First-principles data

Task: estimate the r²SCAN result for SrTiN$_2$ (space group #129).
Answer: F$_{vib}$ including zero-point energy at 50 K 65 meV atom⁻¹, F$_{vib}$ including zero-point energy at 100 K 63 meV atom⁻¹, F$_{vib}$ including zero-point energy at 200 K 53 meV atom⁻¹, F$_{vib}$ including zero-point energy at 298 K 36 meV atom⁻¹, F$_{vib}$ including zero-point energy at 600 K -53 meV atom⁻¹ and F$_{vib}$ including zero-point energy at 1000 K -227 meV atom⁻¹

Q: What does HSE06 give for Cd$_4$SSe$_3$ (space group #6)?
A: The calculated maximum gap around the Fermi energy is 1.610 eV and the calculated electronic gap between occupied and empty levels is 1.610 eV.

Task: estimate the r²SCAN result for W$_2$AlB$_2$ (space group #65).
Answer: shear elastic modulus 153 GPa and E-modulus 387 GPa

Task: estimate the r²SCAN result for Cs2K4Mg2O5 (space group C2/m).
Answer: average Bader charge of Cs 0.74 e, average Bader charge of K 0.80 e, average Bader charge of Mg 1.68 e and average Bader charge of O -1.61 e

Q: What does r²SCAN give for Si$_6$CSn$_4$Ge (space group #1) (remark: doubtful: the gap is so narrow that the bands may be crossed or inverted)?
A: The calculated smallest direct gap is 0.053 eV.

Q: What does r²SCAN give for K4ThMo4O16 (space group I41/a)?
A: The Mo 4d PDOS per atom integrated over occupied states is 3.4, the centroid of the occupied Mo 4d PDOS (E$_{VBM}$ = 0) is -3.25 eV, the O 2p PDOS per atom integrated over occupied states is 4.8 and the centroid of the occupied O 2p PDOS (E$_{VBM}$ = 0) is -1.56 eV.

Q: What does r²SCAN give for KCoZrS$_3$ (space group #11)?
A: The largest local spin moment inside an integration sphere is 1.74 μB.

Q: What does r²SCAN+rVV10 give for lutetium tritelluride (LuTe$_3$) (space group #63)?
A: The shear elastic modulus is 25 GPa and the E-modulus is 63 GPa.

Q: What does HSE06 give for C$_{10}$H$_{12}$N$_4$O$_3$ (space group #4)?
A: The calculated E$_g$ is 4.15 eV.

Q: What does HSE06 give for Rb$_2$CsNbO$_4$ (space group #121)?
A: The minimum optical phonon frequency ω$_{min}$ at the Γ point (imaginary modes negative) is 48.69 cm-1.

Q: What does r²SCAN give for Sr$_2$Ir$_3$AgSb$_4$ (space group #115)?
A: The 4d-projected local density of states at the Fermi level per eV per strontium atom is 0.34, the 5d-projected local density of states at the Fermi level per eV per iridium atom is 0.66, the 4d-projected local density of states at the Fermi level per eV per silver atom is 0.094, the 5s-projected local density of states at the Fermi level per eV per antimony atom is 0.037 and the 5p-projected local density of states at the Fermi level per eV per antimony atom is 0.38.

Q: What does r²SCAN+rVV10 give for C$_{14}$H$_{12}$N$_2$O$_6$Zn (space group #15)?
A: The nearest-neighbour bond length d(H–O) is 0.98 Å, the nearest-neighbour bond length d(H–C) is 1.08 Å, the nearest-neighbour bond length d(C–O) is 1.25 Å, the shortest N–N bond length is 1.26 Å, the shortest C–C bond length is 1.38 Å and the nearest-neighbour bond length d(Zn–O) is 1.96 Å.

Task: estimate the r²SCAN result for a F atom occupying an O lattice site complexed with the Sn vacancy in rutile tin(IV) oxide (space group #136) (remark: the host may rearrange around F_O–v_Sn(0); F_O–v_Sn can rearrange into a lower defect).
Answer: metastable (0/-) defect level above the top of the valence band 0.98 eV

Task: estimate the optB88-vdW result for 1T-HfTe2 (space group P-3m1).
Answer: D(E) averaged from about 0.2 eV below to about 0.2 eV above E$_F$ 0.208 states/eV per atom and average Fermi velocity 3.629 10⁵ m/s

Task: estimate the r²SCAN result for BaLaCuSi$_3$ (space group #69).
Answer: DOS at E$_F$ 0.51 per eV per atom

Task: estimate the phonons alone in r²SCAN, at 300 K result for CaNiIn$_3$ (space group #62).
Answer: conduction-electron mean free path at 300 K calculated with r2SCAN plus any correction for spin-orbit interaction 10.6 nm and resistivity due to electron-phonon scattering at 300 K 24.36 μΩ-cm

Q: What does r²SCAN+rVV10 give for ScB$_2$(11$\bar{2}$0) on SrMoO$_4$(001)?
A: The shortest film–substrate distance is 1.48 Å and the interface dipole (ID) is 0.43 eV.

Task: estimate the r²SCAN+rVV10 result for Hf$_3$VS$_8$ (space group #12).
Answer: size of the spin moment per vanadium atom with spin-orbit interaction included 1.10 μB and total spin mag. moment incl. SO coupling 1.01 μB per formula unit

Task: estimate the r²SCAN+rVV10 result for cubic ZnS(110) on cubic LaAlO$_3$(110), coincidence cell 2.
Answer: work of separation per unit area 0.609 J/m^2, shortest film–substrate distance 1.99 Å and interface dipole (ID) 0.895 eV

Q: What does r²SCAN+rVV10 give for ZrTe(10$\bar{1}$0) on HoMg(100)?
A: The work of separation per unit area is 1.75 J/m^2, the shortest film–substrate distance is 3.07 Å and the work function difference (film minus the substrate) is 1.51 eV.

Task: estimate the LDA result for Hf$_4$Ru$_3$Co (space group #47).
Answer: magnetization M 0.00 μB/atom

Q: What does r²SCAN give for Sc$_5$CrRu$_6$ (space group #71)?
A: The elastic tensor component C$_{11}$ is 248 GPa, the elastic tensor component C$_{12}$ is 94.5 GPa, the elastic tensor component C$_{13}$ is 133 GPa, the elastic tensor component C$_{22}$ is 285 GPa, the elastic tensor component C$_{23}$ is 98.4 GPa and the elastic tensor component C$_{33}$ is 246 GPa.

Q: What does PBEsol give for Ta$_4$GaSi (space group #97)?
A: The minimum optical phonon frequency ω$_{min}$ at the Γ point (imaginary modes negative) is 102.1 cm-1, the phonon contribution to the basal-plane electrical resistivity at 300 K is 62.46 μΩ-cm, the 300 K lattice-scattering resistivity along c is 22.65 μΩ-cm, the electron-phonon interaction constant lambda is 0.455 and the electron mean free path λ (300 K) is 3.959 nm.

Task: estimate the PBEsol with spin–orbit coupling result for Ti$_3$TaC$_4$ (space group #221).
Answer: rms electron speed at E$_F$ 0.64 ×10⁶ m/s, ħω_ln 43 meV, λ-weighted rms phonon frequency √⟨ω²⟩ 55 meV, λ⟨ω²⟩ 1100 meV², phonon energy at 50% of the integrated e-ph coupling strength λ 42 meV and highest phonon energy ħω_max 100 meV